Simulation summary

Formula; Space group; Case; Method; Result
Mg5Se4S; Cmc21; temperature: 900, bands: hse06, carriers: electrons, doping: 19; AMSET without the carriers' screening of phonons (r2SCAN's bands fitted to HSE06's, with spin-orbit coupling); "mobility of electrons at 900 K by AMSET 31 cm²/(V s); mobility of electrons at 900 K by AMSET along the second-best axis 31 cm²/(V s); share of polar phonons in the pure crystal's scattering of electrons at 900 K 95 %; rate at which polar phonons scatter electrons in the pure crystal at 900 K 221.1 per ps; mobility with 10¹⁹ electrons per cm³ at 900 K by AMSET 27 cm²/(V s); conductivity with 10¹⁹ electrons per cm³ at 900 K by AMSET 43 S/cm"
ordered Cd0.8Zn0.2Se; R3m, rhombohedral; -; AMSET without the carriers' screening of phonons (r2SCAN's bands fitted to HSE06's, with spin-orbit coupling); "mobility of electrons at 900 K by AMSET 97 cm²/(V s); peak power factor with electrons at 900 K by AMSET 4.5 μW/(cm K²); Seebeck coefficient with 10¹⁹ electrons per cm³ at 900 K by AMSET -184 μV/K; peak figure of merit with electrons at 900 K for an assumed lattice 0.32; mobility of electrons at 900 K by AMSET along the second-best axis 100 cm²/(V s); rate at which polar phonons scatter electrons in the pure crystal at 900 K 122.4 per ps"